compound & space group & system & theory & remark & result \\
\hline
tetragonal MgCd$_{4}$Te$_{5}$ & I$\bar{4}$m2, #119 & $\mathrm{Te_{Cd}}$, Wyckoff 4e, fractional coordinates (0, 0, 0.4), defect formation energy minimized over allowed chemical potentials & r2SCAN+rVV10 with HSE06 band edges & further charges may be stable & formation energy with Fermi level at valence band top (charge +2) 0.94 eV; formation energy with Fermi level at valence band top (charge +1) 1.13 eV; formation energy with Fermi level at valence band top (charge 0) 1.62 eV; formation energy with Fermi level at valence band top (charge -1) 3.06 eV; formation energy with Fermi level at valence band top (charge -2) 4.35 eV \\
Rb2ThF6 & P-62m & La on the Th site, growth conditions giving the lowest defect formation energy & r2SCAN with HSE06 band edges & - & formation energy with Fermi level at valence band top (charge 0) 1.39 eV; formation energy with Fermi level at valence band top (charge -1) 2.82 eV \\
α-PbO2-type tin dioxide & Pbcn, #60 & $\mathrm{O_{i}}$, under the most favorable growth conditions for the defect & r2SCAN with HSE06 band edges & - & formation energy with Fermi level at valence band top (charge +3) 1.74 eV; formation energy with Fermi level at valence band top (charge +2) 1.62 eV; formation energy with Fermi level at valence band top (charge +1) 2.60 eV; formation energy with Fermi level at valence band top (charge 0) 4.01 eV; formation energy with Fermi level at valence band top (charge -1) 7.51 eV; formation energy with Fermi level at valence band top (charge -2) 10.93 eV \\
MgBeSn2P4 & I-4 & Mg on Sn's site, site 2d at 0 0.5 0.75, in the growth that favours it most & r2SCAN with HSE06 band edges & further charges may be stable & formation energy with Fermi level at valence band top (charge -1) 2.87 eV; formation energy with Fermi level at valence band top (charge -2) 3.20 eV \\
CsAg5Te3 & P42/mnm & interstitial H, in the growth that favours it most & r2SCAN+rVV10 with HSE06 band edges & - & formation energy with Fermi level at valence band top (charge +1) 1.22 eV; formation energy with Fermi level at valence band top (charge 0) 1.73 eV; formation energy with Fermi level at valence band top (charge -1) 2.63 eV \\
rock-salt SrSe & Fm-3m & Se vacancy, in the growth that favours it most & r2SCAN+rVV10 with HSE06 band edges & further charges may be stable & formation energy with Fermi level at valence band top (charge +2) -3.30 eV; formation energy with Fermi level at valence band top (charge +1) -2.06 eV; formation energy with Fermi level at valence band top (charge 0) 0.45 eV \\
orthorhombic CuGaSeS & I2$_{1}$2$_{1}$2$_{1}$, #24 & $\mathrm{Fe_{Cu}}$, under the most favorable growth conditions for the defect & r2SCAN with HSE06 band edges & - & formation energy with Fermi level at valence band top (charge +1) -0.40 eV; formation energy with Fermi level at valence band top (charge 0) 0.63 eV; formation energy with Fermi level at valence band top (charge -1) 3.08 eV \\
hexagonal WMo$_{3}$Se$_{8}$ & P$\bar{6}$m2, #187 & $\mathrm{V_{Se}}$, Wyck. 2h, x/a = 1/3, y/b = 2/3, z/c = 0.44, growth limit with the lowest defect E$_{f}$ & r2SCAN+rVV10 with HSE06 band edges & - & formation energy with Fermi level at valence band top (charge 0) 2.16 eV; formation energy with Fermi level at valence band top (charge -1) 3.07 eV; formation energy with Fermi level at valence band top (charge -2) 4.54 eV \\
Ba3MgTa2O9 & P-3m1 & Tb on Ba's site, site 1a at 0 0 0, in the growth that favours it most & r2SCAN with HSE06 band edges & further charges may be stable & formation energy with Fermi level at valence band top (charge +1) -2.74 eV \\
B1 barium sulfide & - & $\mathrm{S_{i}}$, under the most favorable growth conditions for the defect & r2SCAN+rVV10 with HSE06 band edges & further charges may be stable & formation energy with Fermi level at valence band top (charge +2) 0.33 eV; formation energy with Fermi level at valence band top (charge +1) 0.89 eV; formation energy with Fermi level at valence band top (charge 0) 1.36 eV; formation energy with Fermi level at valence band top (charge -2) 6.94 eV \\
orthorhombic HgCdS$_{2}$ & Pmn2$_{1}$, #31 & $\mathrm{In_{Cd}}$, under the most favorable growth conditions for the defect & r2SCAN+rVV10 with HSE06 band edges & - & formation energy with Fermi level at valence band top (charge +1) -0.98 eV; formation energy with Fermi level at valence band top (charge 0) 0.25 eV \\
tetragonal HgZnTe$_{2}$ & P$\bar{4}$m2, #115 & $\mathrm{La_{Hg}}$, under the most favorable growth conditions for the defect & r2SCAN+rVV10 with HSE06 band edges & - & formation energy with Fermi level at valence band top (charge +1) 1.17 eV; formation energy with Fermi level at valence band top (charge 0) 2.13 eV; formation energy with Fermi level at valence band top (charge -1) 3.42 eV \\
La3GaO6 & Cmc21 & interstitial Ga, in the growth that favours it most & r2SCAN with HSE06 band edges & further charges may be stable & formation energy with Fermi level at valence band top (charge -3) 17.93 eV \\
magnesium oxide & - & $\mathrm{C_{Mg}}$, under the most favorable growth conditions for the defect & r2SCAN with HSE06 band edges & further charges may be stable & formation energy with Fermi level at valence band top (charge +1) 2.67 eV; formation energy with Fermi level at valence band top (charge 0) 6.59 eV; formation energy with Fermi level at valence band top (charge -1) 11.42 eV; formation energy with Fermi level at valence band top (charge -2) 16.11 eV; formation energy with Fermi level at valence band top (charge -3) 22.84 eV \\
orthorhombic MgZn$_{2}$O$_{3}$ & Imm2, #44 & $\mathrm{Li_{Zn}}$, under the most favorable growth conditions for the defect & r2SCAN with HSE06 band edges & further charges may be stable & formation energy with Fermi level at valence band top (charge +1) 2.40 eV; formation energy with Fermi level at valence band top (charge 0) 1.57 eV; formation energy with Fermi level at valence band top (charge -1) 2.50 eV \\
BaCu2Se2 & Pnma & Gd on Cu's site, site 4c at 0.06 0.25 0.89, in the growth that favours it most & r2SCAN with HSE06 band edges & further charges may be stable & formation energy with Fermi level at valence band top (charge +2) 2.75 eV; formation energy with Fermi level at valence band top (charge +1) 4.39 eV; formation energy with Fermi level at valence band top (charge 0) 6.07 eV \\